With r2SCAN, we obtain for La2MgPtO6 (space group P21/c) a high-frequency relative permittivity of 5.03, an ionic dielectric constant of 13.9, an optical index n of 2.24, a birefringence δ of 0.030, a reflectance in the transparent region below the gap of 0.147 and an electronic polarizability of 17.1 Å³ per formula unit.

With r2SCAN, we obtain for Au2PbBi (space group Amm2) a PDOS(E_F) of gold 5d orbitals per eV per atom of Au of 0.094, a PDOS(E_F) of lead 6s orbitals per eV per atom of Pb of 0.051, a PDOS(E_F) of lead 6p orbitals per eV per atom of Pb of 0.52, a PDOS(E_F) of bismuth 6s orbitals per eV per atom of Bi of 0.027 and a PDOS(E_F) of bismuth 6p orbitals per eV per atom of Bi of 0.61.

With r2SCAN, we obtain for K3Bi3SnO8 (space group R-3m) an energy above hull (E_hull) of 103 meV atom⁻¹, a cohesive energy per atom of 3.83 eV atom⁻¹, a density of 6.16 g cm⁻³ and an E_form (SOC) of -1.379 eV atom⁻¹.

Calculations on CaCuAs (space group P6_3/mmc) with HSE06 + SOC yield an intrinsic σ/τ along the a axis at 300 K of 0.00042 ×10¹⁸ per Ω m s, an intrinsic σ/τ along the a axis at 600 K of 0.11 ×10¹⁸ per Ω m s, an intrinsic σ/τ along the a axis at 900 K of 0.96 ×10¹⁸ per Ω m s, an intrinsic σ/τ along c at 300 K of 0.00015 ×10¹⁸ per Ω m s, an intrinsic σ/τ along c at 600 K of 0.045 ×10¹⁸ per Ω m s and an intrinsic σ/τ along c at 900 K of 0.39 ×10¹⁸ per Ω m s.